First-principles data

formula & symmetry & case & theory & remark & specific surface energy [J m-2] \\
\hline
Cs2Zn3S4(001) & Ibam, No. 72 & - & r2SCAN meta-GGA & may be polar & 1.06 \\
B6P(12-32) & R-3m, No. 166 & - & r2SCAN meta-GGA & may be polar & 3.10 \\
Ru4Ir3(0001) & R-3m, No. 166 & - & r2SCAN meta-GGA & - & 2.62 \\
Sc2IrGa(311) & Fm-3m, No. 225 & - & r2SCAN meta-GGA & - & 1.50 \\
3R-MoS2 & R3m & (11-20) surface & r²SCAN+rVV10 & - & 2.15 \\
Bi2GaO5(001) & C2/c, No. 15 & Ga termination above O & r2SCAN meta-GGA & - & 0.61 \\
HgSnS(20-1) & P21/m, No. 11 & - & r²SCAN+rVV10 & - & 0.27 \\
CaTe2O5(001) & P21/c, No. 14 & - & r2SCAN meta-GGA & - & 0.46 \\
Ba2ZnTeO6 & Fm-3m & (111) surface, ending in half a plane of Zn over BaO3 & r2SCAN meta-GGA & - & 0.95 \\
InI & Cmcm & (001) surface & r²SCAN+rVV10 & - & 0.27 \\
Sc2PdCu(110) & P4/mmm, No. 123 & - & r2SCAN meta-GGA & - & 1.33 \\
Sn5S6(001) & C2/m, No. 12 & - & r²SCAN+rVV10 & - & 0.31 \\
Hf2W3Re(10-14) & R-3m, No. 166 & - & r2SCAN meta-GGA & - & 3.34 \\
SrMgBiH(103) & P4/nmm, No. 129 & - & r2SCAN meta-GGA & may be polar & 0.62 \\
HoAl3(01-12) & R-3m, No. 166 & - & r2SCAN meta-GGA & - & 1.31 \\
Eu2In & Pnma & (100) surface, ending in Eu over Eu & r2SCAN meta-GGA & - & 0.70 \\
SrCuGe(110) & I41md, No. 109 & 4.6 Å thin film & HSE06 hybrid DFT & doubtful: it includes the strain energy of another functional's geometry & 0.79 \\
ScHfZrN3(010) & Imm2, No. 44 & - & r2SCAN meta-GGA & - & 1.63 \\
Pt4Cu5 & I4/mmm & (100) surface, 15.8 Å film & HSE06 hybrid DFT & doubtful: it includes the strain energy of another functional's geometry & 1.80 \\
Ta5CN4(010) & Amm2, No. 38 & - & r2SCAN meta-GGA & - & 3.07 \\
VTc4Si3(112) & I4/mcm, No. 140 & - & r2SCAN meta-GGA & - & 2.44 \\
cubic BAs & F-43m & (211) surface & r²SCAN+rVV10 & may be polar & 2.12 \\
Mn3Co2 & R-3m & (10-14) surface & r2SCAN meta-GGA & - & 2.36 \\
CePdGa6(001) & P4/mmm, No. 123 & half a layer of Ce termination above Ga & r2SCAN meta-GGA & - & 1.17 \\
Cu2FeSnSe4 & I-42m & (001) surface & r2SCAN meta-GGA & may be polar & 0.83 \\
Ta3Ni7 & P-1 & (21-3) surface, no spin & r2SCAN meta-GGA & - & 2.67 \\
L21 Ni2ZrAl(110) & - & non-spin-polarized & r2SCAN meta-GGA & - & 1.76 \\
Mg2Pt(101) & I4/mcm, No. 140 & - & r2SCAN meta-GGA & - & 1.21 \\
Mo3Ir(100) & Pm-3n, No. 223 & half a layer of Mo termination above Mo2Ir & r2SCAN meta-GGA & - & 3.01 \\
ZrAuAl2(010) & Cmcm, No. 63 & 15.3 Å thin film & r²SCAN+SOC & doubtful: it includes the strain energy of another functional's geometry & 1.74 \\
Ce5Hf2O12 & C2/m & (11-1) surface & r2SCAN meta-GGA & - & 1.05 \\
CaP4 & P21/c & (10-2) surface, ending in P over P and Ca & r2SCAN meta-GGA & - & 0.74 \\